Computed values

RhCuAl2 (P4/mmm) was studied in r2SCAN, where its Debye temperature derived from elastic moduli equals 473.4 K. NiRuAl2 (P4/mmm) was studied in PBEsol, where its Debye temperature derived from elastic moduli equals 558.2 K. Within PBEsol, AlB2-type yttrium diboride (under 8 GPa) is found to have a Debye temperature derived from elastic moduli of 835.5 K. Al8As7Bi (Pmm2) was studied in PBEsol, where its Debye temperature derived from elastic moduli equals 343.1 K. Within PET-OMAD-S (machine-learned potential), wurtzite zinc telluride is found to have a Debye temperature derived from elastic moduli of 220.5 K. As measured, ZnTe (zincblende, F-43m) has a Debye temperature of 223 K (from elastic constants, low-temperature limit). TaNbMo2 (Fm-3m) was studied in PBEsol, where its Debye temperature derived from elastic moduli equals 358.1 K. TiTaW2 (P4/mmm) was studied in PBE, where its Debye temperature derived from elastic moduli equals 276.0 K. HfWN2 (P-6m2) was studied in PBEsol, where its Debye temperature derived from elastic moduli equals 556.1 K. Within PBEsol, GaBPSb (P3m1) (biaxially strained by +1.5% in the (0001) plane) is found to have a Debye temperature derived from elastic moduli of 435.1 K. Within r2SCAN, RuCuTi2 (P4/mmm) is found to have a Debye temperature derived from elastic moduli of 420.9 K. Within PBEsol, aluminum orthoniobate (AlNbO4) (C2/c) is found to have a Debye temperature derived from elastic moduli of 673.7 K and a direction-averaged hole mass mh (harmonic mean) of 1.082 m₀. RbAgCl2 (P4/mmm) was studied in PBEsol, where its Debye temperature derived from elastic moduli equals 175.5 K. Within PBEsol, TiAg2Al (P4mm) is found to have a Debye temperature derived from elastic moduli of 335.5 K. SiTaC2 (R-3m) was studied in PBEsol, where its Debye temperature derived from elastic moduli equals 664.1 K. CsCl-type LuAg was studied in PBEsol, where its Debye temperature derived from elastic moduli equals 219.1 K. RhNiAl2 (P4/mmm) was studied in r2SCAN, where its Debye temperature derived from elastic moduli equals 509.1 K.